{"formula": "Pt2YMg2", "sg": "I4/mmm, #139", "xc": "optB88-vdW", "cell volume V (Z = 2) [Å³]": 199.6, "volume per atom [Å³]": 19.96}
{"formula": "CrNaS2", "sg": "R3m, #160", "xc": "PBE", "unit-cell volume (hexagonal axes, 12 atoms) [Å³]": 217.7, "volume per atom [Å³]": 18.14}
{"formula": "Al4Fe2Zn3O12", "sg": "C2/m, #12", "xc": "r²SCAN+U", "unit cell volume [Å³]": 828.2, "number of formula units Z": 4}
{"formula": "ZrHfSi2", "sg": "Pmn21", "xc": "PBEsol", "unit-cell volume [Å³]": 136.2, "number of formula units Z": 2}
{"formula": "BaBe2B2O6", "sg": "Fddd, #70", "xc": "r²SCAN", "unit cell volume [Å³]": 959.2, "number of atoms in the cell": 88}
{"formula": "InScCS", "sg": "P2/m, #10", "xc": "r²SCAN", "unit-cell volume [Å³]": 128.9, "number of formula units Z": 2, "volume per atom [Å³]": 16.11}
{"formula": "Al4Cu3PtLa2", "sg": "P-4m2, #115", "xc": "r²SCAN", "unit-cell volume [Å³]": 188.9, "number of atoms in the cell": 10, "volume per atom [Å³]": 18.89}
{"formula": "Cr2Ta", "sg": "P63/mmc, #194", "xc": "PBE", "cell volume [Å³]": 166.8, "number of formula units Z": 4, "volume per atom [Å³]": 13.90}
{"formula": "RbGeI3", "sg": "R3c, #161", "xc": "r²SCAN+rVV10", "unit cell volume (hexagonal axes) [Å³]": 1225, "number of formula units Z": 6}
{"formula": "WRh5", "sg": "P-62m", "xc": "PBEsol", "unit cell volume [Å³]": 82.60, "number of formula units Z": 1}
{"formula": "V2C", "sg": "P-3m1", "xc": "GFN1-xTB (tight binding)", "unit cell volume (Z = 1) [Å³]": 32.65}
{"formula": "C16H48Ge4In2P2", "sg": "P-1", "xc": "r²SCAN+D3(BJ)", "cell volume V [Å³]": 731.6, "number of formula units Z": 1}
{"formula": "Al5Rh4Ni", "sg": "P4/mmm, #123", "xc": "r²SCAN", "conventional cell volume (10 atoms) [Å³]": 129.3}
{"formula": "Sr4O3", "sg": "P-43m, #215", "xc": "N12", "conventional cell volume [Å³]": 181.1, "number of atoms in the cell": 7}
{"formula": "GaIrMg", "sg": "Pnma, #62", "xc": "r²SCAN", "unit-cell volume (12 atoms) [Å³]": 196.3}
{"formula": "Hf2InS4", "sg": "Cmcm, #63", "xc": "r²SCAN", "cell volume V [Å³]": 597.0, "number of formula units Z": 4}